Simulation summary

compound; space group; case; functional; remark; formation enthalpy [eV]
ordered Sb₂S₀.₅Te₂.₅; -; neutral antisite S on the Sb sublattice (site 3 of 4) in a sheet, 20-atom cell, from the pure elements; r²SCAN; -; 1.17
Ta₅Ru₆Cu; Immm, orthorhombic; neutral Ru-site vacancy (14-fold site), 24-atom cell, from the pure elements; HSE; doubtful: it includes the strain energy of another functional's geometry; 1.69
Ti₂ZnAl; P4/mmm, tetragonal; neutral antisite Al on the Zn sublattice, 32-atom cell, from the pure elements; r²SCAN; -; -0.40
MgZn₃S₂Se₂; R3m, rhombohedral; neutral S-site vacancy (next to 4 Zn), 32-atom cell, from the pure elements; WC; doubtful: it includes the strain energy of another functional's geometry; 3.90
Ta₄VN₅; P6̄m2, hexagonal; neutral O at an interstitial site, 40-atom cell, from the pure elements; r²SCAN; -; 4.82
Nb₅B₂As; Fmmm, orthorhombic; neutral H at an interstitial site, 32-atom cell, from the pure elements; r²SCAN; -; -0.56
LaCoPoO6; P312; neutral La interstitial, 27-atom cell, from the pure elements; r2SCAN+rVV10; doubtful: it includes the strain energy of another functional's geometry; -0.88
HfNb₂WN₂; P4mm, tetragonal; neutral antisite W on the Hf sublattice, 24-atom cell, from the pure elements; PET-OMAD-S (machine-learned potential); -; 2.41
LaPtInH₂; P6₃/mmc, hexagonal; neutral La-site vacancy, La-rich; r²SCAN; -; 3.33
Sr₂Ir₄GeSb₃; P4̄m2, tetragonal; neutral Sb-site vacancy (4-fold site), 30-atom cell, from the pure elements; r2SCAN+SOC; doubtful: it includes the strain energy of another functional's geometry; 1.79
ZrPd₉Sb₂; P4/mmm, tetragonal; neutral Pd-site vacancy (site 4 of 4), 24-atom cell, from the pure elements; r²SCAN; -; 1.53
Ga₈NP₇; R3, rhombohedral; neutral Ga-site vacancy (site 4 of 4), 32-atom cell, from the pure elements; GGA-PBEsol; -; 3.52
CaMg₂Ti₂O₇; Imm2, orthorhombic; neutral O-site vacancy (site 4 of 4), 24-atom cell, from the pure elements; r2SCAN+rVV10; -; 6.04
NiCu₇; P2/m, monoclinic; neutral Ni-site vacancy, 32-atom cell, Ni-rich; HSE; doubtful: it includes the strain energy of another functional's geometry; 0.99
Fe₃S₈; R3̄, rhombohedral; neutral S-site vacancy (4-fold site), 33-atom cell, S-rich; PET-OMat-S (machine-learned potential); -; 2.92
MgCuSb; Cmc2₁, orthorhombic; neutral Li at an interstitial site, 24-atom cell, from the pure elements; r²SCAN; -; 0.43
InGa2AlSb4; P-4m2; neutral Al-on-Sb antisite (next to 2 Ga and 2 In), 32-atom cell, from the pure elements; MACE-MPA-0+D3(BJ) (machine-learned potential); -; 1.11
La2Pt3AgSi4; P-4m2; neutral Si-on-Pt antisite (5-fold site), 40-atom cell, from the pure elements; r2SCAN+SOC; doubtful: it includes the strain energy of another functional's geometry; 2.01
B2 YMg; Pm3̄m, cubic; neutral Mg-site vacancy, Mg-rich; r²SCAN; -; 1.56
Cd₃ZnSn₂O₈; Pm, monoclinic; neutral Sn-site vacancy (site 1 of 2), 28-atom cell, from the pure elements; N12; doubtful: it includes the strain energy of another functional's geometry; 10.48
Y₂Pt₄NiAl₃; P4̄m2, tetragonal; neutral Al-site vacancy (8-fold site), 30-atom cell, from the pure elements; PET-OMat-S (machine-learned potential); -; 2.03
ScAgPtO₄; Imma, orthorhombic; neutral Ag-site vacancy, 28-atom cell, from the pure elements; GGA-PBEsol; -; 0.69
W₈Mo; I4/mmm, tetragonal; neutral N at an interstitial site, 27-atom cell, W-rich; GGA-PBEsol; doubtful; 1.06
Ga₂SbBi; P4̄m2, tetragonal; neutral Bi-site vacancy, 32-atom cell, from the pure elements; DFT-LDA; doubtful: it includes the strain energy of another functional's geometry; 2.87
In₅GaAs₂Sb₄; Pm, monoclinic; neutral antisite As on the Sb sublattice (site 1 of 4), 24-atom cell, from the pure elements; PET-MAD-S 1.6 (machine-learned potential); -; -0.20
MnZnSnSe₄; Imma, orthorhombic; neutral antisite Sn on the Se sublattice (next to 2 Mn, 1 Sn and 1 Zn), 28-atom cell, from the pure elements; HSE; doubtful: it includes the strain energy of another functional's geometry; 2.35
double perovskite Ba₂CoReO₆; -; neutral antisite Co on the Re sublattice, 40-atom cell, from the pure elements; r²SCAN; not the ground state; 2.49
KMgAuSe₂; P2/c, monoclinic; neutral Mg-site vacancy, 30-atom cell, from the pure elements; vdW-DF2; doubtful: it includes the strain energy of another functional's geometry; 3.94
InGa5AsSb5; P2; neutral As-on-Sb antisite (site 2 of 3), 24-atom cell, from the pure elements; GGA-PBEsol; -; -0.17
RbTlC₂O₆; R3̄, rhombohedral; neutral Rb-site vacancy, 40-atom cell, from the pure elements; GGA-PBEsol; -; 4.84
MgAl₂Se₄; I4̄, tetragonal; neutral Al self-interstitial, 35-atom cell, from the pure elements; HSE; doubtful: it includes the strain energy of another functional's geometry; 3.31
TaAl₂C₂; P6₃/mmc, hexagonal; neutral B at an interstitial site, 40-atom cell, from the pure elements; PET-MAD-S 1.6 (machine-learned potential); -; 1.24